Calculations on Zn4Ni2Ba3 (space group C2/m) with r²SCAN yield a bulk modulus B of 36 GPa.
As measured, MgO (Fm-3m) has a refractive index of 1.74 (at 589 nm). Calculations on magnesia with HSEsol (remark: of the electrons alone, at long wavelengths) yield a refractive index (RI) of 1.72 and a birefringence δ of 0.000.
Calculations on In2NiCa (space group Cmcm) with r²SCAN yield a reflectance trough wavelength of 650 nm and a reflectance at the local minimum of the reflection spectrum of 48 %.
With PET-OMAD-S (machine-learned potential), we obtain for RuScNaH6 (space group F-43m) an atomic volume of 8.4 Å^3/atom.
With HSE06, we obtain for NbP2S6 (space group P1) a calculated bandgap of 1.31 eV.
Calculations on ThCu2Na2Se4 (space group C2/m) with r²SCAN yield an occupation n_3d per Cu atom of 9.8, a barycentre of the filled part of the Cu 3d band referenced to the valence band edge E_v of -2.09 eV, an occupation n_6d per Th atom of 2.4, an occupation n_5f per Th atom of 0.7, a barycentre of the filled part of the Th 5f band referenced to the valence band edge E_v of -1.92 eV and an occupation n_4p per Se atom of 4.8.
Calculations on a B-on-Si substitution in silicon(IV) selenide (space group P21/c) (4e site (0.36, 0.2, 0.36)) with r²SCAN+rVV10 with HSE06 band edges yield an acceptor ionization energy (0/-) of 1.09 eV and an E_c − ε(0/-) of 2.16 eV.
With r²SCAN+U, we obtain for Cs2VF5 (space group P4/mmm) a maximum atomic magnetic moment μ_max of 1.52 μ_B, a μ_0M of 0.00 T and an energy of the lowest non-ferromagnetic order relative to the ferromagnetic state of -10 meV per magnetic atom.
With r²SCAN, we obtain for normal spinel Mg2TiO4 (space group Fd-3m) (at 600 K) a median mean free path Λ of thermal energy carriers of 26 nm, a v_median of heat-carrying phonons of 4.9 km s⁻¹ and a median lifetime of heat-carrying phonons of 5.4 ps.
With r²SCAN+rVV10 with HSE06 band edges, we obtain for Nd on In's site in CuInGeSe4 (space group I-4) (in the growth that favours it most) a formation energy (E_F = E_g/2) of 1.81 eV.
Calculations on Y6PdAg5 (space group Cmmm) with r²SCAN yield an occupation n_4d per Y atom of 2.1, a DOS-weighted average of E − E_F over occupied Y 4d states of -1.95 eV, an occupation n_4d per Pd atom of 9.3, a DOS-weighted average of E − E_F over occupied Pd 4d states of -3.29 eV, an occupation n_4d per Ag atom of 9.7 and a DOS-weighted average of E − E_F over occupied Ag 4d states of -5.25 eV.
Calculations on a (100)-oriented surface of AgMoZr6 (space group C2/m) (d_slab = 7.0 Å) with GGA-PBEsol yield a work function φ of 3.92 eV.
With r²SCAN, we obtain for BiGa2Zr5 (space group I4/mcm) a stiffness matrix element C11 of 207 GPa, a stiffness matrix element C12 of 72.3 GPa, a stiffness matrix element C13 of 74.4 GPa, a stiffness matrix element C33 of 170 GPa, a stiffness matrix element C44 of 61.2 GPa and a stiffness matrix element C66 of 67.8 GPa.
Calculations on gadolinium orthovanadate (space group I41/amd) with vdW-DF-cx (remark: in its own antiferromagnetic order) yield a magnetization M of 0.00 μB per atom.
Calculations on electrons in BiSe2 (space group C2/m) with r²SCAN + SOC (remark: The undoped crystal's own electrons and holes change the coefficient by 10 μV/K or more up to 10¹⁹ per cm³ at 600 K and up to 10¹⁹ at 900 K, and the second set's often at heavier doping and lower temperature too. Those values hang on the gap, and on giving electrons and holes the same relaxation time. r2SCAN usually makes a gap too narrow. HSE06 gives these bands a gap of 0.45 eV) yield a maximum S²σ/τ at room temperature of 5.2 ×10¹⁰ W/(m K² s), a maximum S²σ/τ at 600 K of 15 ×10¹⁰ W/(m K² s) and a maximum S²σ/τ at 900 K of 25 ×10¹⁰ W/(m K² s).
Calculations on HfTi2Fe4As4 (space group Pm) with r²SCAN yield an occupation n_4s per As atom of 1.6, a DOS-weighted average of E − E_F over occupied As 4s states of -12.28 eV, an occupation n_4p per As atom of 3.9 and a DOS-weighted average of E − E_F over occupied As 4p states of -4.41 eV.